Computed values

crystal & symmetry & method & result \\
\hline
CsLiS$_{2}$Zn & C2/c, no. 15 & DFT-PBEsol & unit cell volume 453.5 Å³; number of atoms in the cell 20 \\
TiHI & P63/mmc & SevenNet-0 (machine-learned potential) & unit cell volume 142.9 Å³; number of atoms in the cell 6 \\
PdTe$_{4}$Y$_{5}$ & I4/m, no. 87 & DFT-PBEsol & unit cell volume (20 atoms) 547.3 Å³ \\
As$_{2}$Mg$_{4}$Te & P4/mmm, no. 123 & MACE-MPA-0 (machine-learned potential) & unit cell volume (Z = 1) 177.4 Å³ \\
NaNbCl$_{6}$ (sodium hexachloroniobate) & P312, no. 149 & r2SCAN+rVV10 & unit cell volume (Z = 1) 203.6 Å³ \\
O$_{6}$PaScSr$_{2}$ & I4/m, no. 87 & DFT (r2SCAN) & unit cell volume (20 atoms) 292.4 Å³ \\
sulvanite-type Cu3TaS4 & P-43m & DFT (r2SCAN) & unit cell volume 165.8 Å³; number of formula units Z 1 \\
PbSn$_{2}$Te$_{3}$ & P6$_{3}$22, no. 182 & DFT (r2SCAN) & unit cell volume 406.0 Å³; number of atoms in the cell 12 \\